Hf1 N3 Nb1 Ti1 in I4mm, no. 107, under 4.5 GPa by PBEsol+DMFT => coefficient of the T-linear term in the electronic heat capacity 5.268 mJ/(mol K²)
C4 Nb1 Ta2 V1 (11-20) surface in R3m, no. 160, film 4.6 angstroms in thickness by PBEsol+DMFT => coefficient of the T-linear term in the electronic heat capacity 13.408 mJ/(mol K²)
O6 Ru2 Sr1 in P-31m, no. 162 by PBEsol+DMFT => coefficient of the T-linear term in the electronic heat capacity 9.441 mJ/(mol K²)
In1 V2 in I4/mmm, no. 139, (001) plane strained biaxially by -3% by PBEsol+DMFT => coefficient of the T-linear term in the electronic heat capacity 6.450 mJ/(mol K²)
titanium monosilicide (010) surface (TiSi) in Cmcm, no. 63, film 4.7 angstroms in thickness by PBEsol+DMFT => coefficient of the T-linear term in the electronic heat capacity 3.980 mJ/(mol K²)
Ge6 Ta1 V2 in C222, no. 21, keeping the Hf2TaGe6 lattice by PBEsol+DMFT => coefficient of the T-linear term in the electronic heat capacity 21.708 mJ/(mol K²)
RhNi4 in I4/m, (100) surface, 8.4 Å film by PBEsol+DMFT => coefficient of the T-linear term in the electronic heat capacity 80.40 mJ/(mol K²)
ordered Ba0.5Sr0.5Co2P4 in P4/mmm, no. 123, +3% (001) biaxial strain, out-of-plane dimension fixed by PBEsol+DMFT => coefficient of the T-linear term in the electronic heat capacity 15.386 mJ/(mol K²)